Q: What does r²SCAN give for hexagonal Mg2Cu3Zn in No. 194?
A: The formation enthalpy is -0.18 eV/atom.

Experiment gives BaF2 (Fm-3m) a formation enthalpy of -1208 kJ/mol, or -4.173 eV/atom (298 K).
Q: What does BLYP give for cubic barium difluoride?
A: The formation enthalpy is -4.03 eV/atom.